Compound	Space group	Theory	11 component of the elastic stiffness tensor in Voigt notation [GPa]	12 component of the elastic stiffness tensor in Voigt notation [GPa]	13 component of the elastic stiffness tensor in Voigt notation [GPa]	22 component of the elastic stiffness tensor in Voigt notation [GPa]	23 component of the elastic stiffness tensor in Voigt notation [GPa]	33 component of the elastic stiffness tensor in Voigt notation [GPa]
C₆H₁₈I₆N₂Pb	P2₁/c	r2SCAN+rVV10	20.4	7.1	12.3	26.2	13.6	18.4